Compound & Symmetry & Method & Remark & Result \\
\hline
Ni2Pd3Au2O8 & No. 2 & r²SCAN & - & unit-cell volume 206.4 Å³; number of atoms in the cell 15 \\
Ca2BiO & No. 140 & rev-vdW-DF2 & - & volume of the conventional unit cell (16 atoms) 394.4 Å³; volume per atom 24.65 Å³ \\
WON & No. 11 & r²SCAN & - & cell volume 61.56 Å³; number of atoms in the cell 6 \\
MgCuO2 & No. 156 & MACE-MPA-0 (machine-learned potential) & - & unit cell volume (8 atoms) 95.77 Å³ \\
NaYAgIn & No. 99 & PET-OMat-S (machine-learned potential) & - & cell volume 102.0 Å³; number of atoms in the cell 4; volume per atom 25.50 Å³ \\
Y2Ag2Sn & No. 10 & SevenNet-0 (machine-learned potential) & doubtful: it relaxed to a cell whose proportions differ from the given one's by over 8% & unit-cell volume (Z = 1) 119.5 Å³ \\
EuYbInS4 & Pnma & r2SCAN+rVV10 & - & unit cell volume (28 atoms) 738.6 Å³ \\
K4CoH6 & Im-3m & r²SCAN & - & unit-cell volume (22 atoms) 457.6 Å³ \\
LaY2PS2 & No. 1 & PET-MAD-S 1.6 (machine-learned potential) & - & volume of the unit cell (12 atoms) 279.6 Å³ \\
HfCoSn & No. 216 & r²SCAN & - & unit cell volume (12 atoms) 228.0 Å³ \\
1T-NbSe2 & P-3m1 & r2SCAN+rVV10 & - & conventional cell volume 66.26 Å³; number of atoms in the cell 3 \\
Sc3BeB4C & P-6 & r2SCAN+rVV10 & - & cell volume V 91.17 Å³; number of formula units Z 1; volume per atom 10.13 Å³ \\
NaCaSb & No. 62 & r²SCAN & - & unit cell volume (Z = 4) 349.0 Å³ \\
Pd2PtIn3 & No. 164 & WC & - & unit-cell volume 105.9 Å³; number of atoms in the cell 6 \\
Ga3AlP4 & No. 160 & PET-OMAD-S+D3(BJ) (machine-learned potential) & - & unit-cell volume (hexagonal axes) 471.6 Å³; number of formula units Z 3; volume per atom 19.65 Å³ \\
Li2Na2HfTe4 & No. 21 & HSE06 & - & unit cell volume 967.8 Å³; number of formula units Z 2; volume per atom 53.77 Å³ \\